Within r2SCAN+rVV10, triclinic C$_{16}$H$_{13}$ClO$_2$S in P$\bar{1}$ is found to have an E(VB) − E(VB−1) of 0.03 eV.

Within HSE06+SOC, electrons in the conduction band of rhombohedral K$_2$SrBe$_2$F$_8$ in R$\bar{3}$m is found to have a Seebeck coefficient at 900 K and a carrier concentration of 1e+18 cm⁻³ of -562 μV K⁻¹, a Seebeck coefficient at 900 K and a carrier concentration of 1e+19 cm⁻³ of -365 μV K⁻¹ and a Seebeck coefficient at 900 K and a carrier concentration of 1e+20 cm⁻³ of -178 μV K⁻¹.

triplite-type Co$_2$(PO$_4$)F was studied in r2SCAN+U, where its formation energy relative to the convex hull equals 0.0 meV per atom and its mass density equals 4.32 g/cm^3.

tetragonal CaRhAlSi$_2$ in I$\bar{4}$m2 was studied in DFT (r2SCAN), where its reflectance at a wavelength of 450 nm equals 45 %, its reflectance at a wavelength of 550 nm equals 48 %, its reflectance at a wavelength of 633 nm equals 49 % and its reflectance at a wavelength of 650 nm equals 47 %.

monoclinic C$_9$H$_7$NO$_4$Zn in C2/c was studied in r2SCAN+rVV10 shifted to the HSE06 gap, where its long-wavelength index of refraction equals 1.80, its optical permittivity ε$_{opt}$ equals 3.24, its refractive index at 589 nm equals 1.84, its birefringence in the long-wavelength limit equals 0.274, its birefringence at 589 nm equals 0.310 and its ν$_d$ equals 26.

Within DFT (r2SCAN), the (001) surface of HfZr2CN2 in Immm is found to have an E$_{vac}$ − E$_F$ of 2.42 eV.

Within r2SCAN+rVV10, monoclinic Na$_2$TlNp$_3$Se$_6$ in C2/m is found to have a formation energy relative to the convex hull of 19 meV per atom, a crystal binding energy relative to isolated atoms of 4.56 eV atom⁻¹, a mass density of 7.04 g/cm^3 and an E$_{form}$ (SOC) of -1.531 eV atom⁻¹.

Within DFT (r2SCAN), rhombohedral Rh$_4$PdPt$_2$ in R$\bar{3}$m is found to have an Im ε$_{inter}$ at ħω = 3 eV of 13 and an Im ε$_{inter}$ at ħω = 5 eV of 4.0.